First-principles data

1. YAg3Sc2Se6 [C2/m]: r²SCAN shifted to the HSE06 gap calculated absorption onset energy minus bandgap 0.51 eV, direct absorption edge (α = 10 μm⁻¹) 2.82 eV, direct optical absorption coefficient α at λ = 589 nm 0.00 per μm, ideal solar cell efficiency η (thickness L = 0.5 μm, direct absorption) 9.0 %
2. Sr2TeSe [P4/mmm]: r²SCAN+rVV10 shifted to the HSE06 gap calculated absorption onset energy minus bandgap 0.67 eV, direct absorption edge (α = 10 μm⁻¹) 3.47 eV, direct optical absorption coefficient α at λ = 589 nm 0.00 per μm, ideal solar cell efficiency η (thickness L = 0.5 μm, direct absorption) 4.0 %
3. LaPoF [P63/mmc, hexagonal]: r²SCAN shifted to the HSE06 gap calculated absorption onset energy minus bandgap 0.08 eV, direct absorption edge (α = 10 μm⁻¹) 2.50 eV, direct optical absorption coefficient α at λ = 589 nm 3.3 per μm, ideal solar cell efficiency η (thickness L = 0.5 μm, direct absorption) 28.5 %
4. TaTe2Cl2 [C2/m, monoclinic]: r²SCAN+rVV10 shifted to the HSE06 gap calculated absorption onset energy minus bandgap 0.05 eV, direct absorption edge (α = 10 μm⁻¹) 2.26 eV, direct optical absorption coefficient α at λ = 589 nm 1.9 per μm, ideal solar cell efficiency η (thickness L = 0.5 μm, direct absorption) 16.4 %
5. ordered Cs0.5Rb0.5Au2P [I-4m2, tetragonal]: r²SCAN+rVV10 shifted to the HSE06 gap calculated absorption onset energy minus bandgap 0.01 eV, direct absorption edge (α = 10 μm⁻¹) 1.83 eV, direct optical absorption coefficient α at λ = 589 nm 35 per μm, ideal solar cell efficiency η (thickness L = 0.5 μm, direct absorption) 32.4 %
6. Rb2CeSnS4 [P2/m, monoclinic]: r²SCAN+rVV10 shifted to the HSE06 gap calculated absorption onset energy minus bandgap 0.15 eV, direct absorption edge (α = 10 μm⁻¹) 1.48 eV, ideal solar cell efficiency η (thickness L = 0.5 μm, direct absorption) 24.6 %
7. Cs2NpO2Se2 [C2/m]: r²SCAN+rVV10 shifted to the HSE06 gap calculated absorption onset energy minus bandgap 0.21 eV, direct absorption edge (α = 10 μm⁻¹) 2.09 eV, ideal solar cell efficiency η (thickness L = 0.5 μm, direct absorption) 24.2 %
8. CsBr2F [P4/mmm, tetragonal]: r²SCAN+rVV10 shifted to the HSE06 gap calculated absorption onset energy minus bandgap 0.91 eV, direct absorption edge (α = 10 μm⁻¹) 4.05 eV, direct optical absorption coefficient α at λ = 589 nm 0.00 per μm, ideal solar cell efficiency η (thickness L = 0.5 μm, direct absorption) 0.2 %
9. TlRe3S4Cl2 [P-1]: r²SCAN+rVV10 shifted to the HSE06 gap calculated absorption onset energy minus bandgap 0.27 eV, direct absorption edge (α = 10 μm⁻¹) 2.98 eV, direct optical absorption coefficient α at λ = 589 nm 0.00 per μm, ideal solar cell efficiency η (thickness L = 0.5 μm, direct absorption) 8.0 %
10. InGa2N3 [Cc]: r²SCAN shifted to the HSE06 gap calculated absorption onset energy minus bandgap 0.03 eV, direct absorption edge (α = 10 μm⁻¹) 3.01 eV, direct optical absorption coefficient α at λ = 589 nm 3.9 per μm, ideal solar cell efficiency η (thickness L = 0.5 μm, direct absorption) 23.5 %
11. BaGa2As2 [P2/m]: r²SCAN+rVV10 shifted to the HSE06 gap calculated absorption onset energy minus bandgap 0.43 eV, direct absorption edge (α = 10 μm⁻¹) 2.04 eV, direct optical absorption coefficient α at λ = 589 nm 15 per μm, ideal solar cell efficiency η (thickness L = 0.5 μm, direct absorption) 12.5 %
12. C6H3CsN2O6 [P-1, triclinic]: r²SCAN+rVV10 shifted to the HSE06 gap calculated absorption onset energy minus bandgap 0.11 eV, direct absorption edge (α = 10 μm⁻¹) 2.51 eV, direct optical absorption coefficient α at λ = 589 nm 0.00 per μm, ideal solar cell efficiency η (thickness L = 0.5 μm, direct absorption) 13.4 %